Within r²SCAN, Ta4NbW [C2/m] is found to have a unit cell volume of 211.6 Å³, a number of formula units Z of 2 and a volume per atom of 17.63 Å³.
Within r2SCANh, InGa$_{14}$SnO$_{24}$ [P1] is found to have a unit-cell volume of 437.6 Å³, a number of atoms in the cell of 40 and a volume per atom of 10.94 Å³.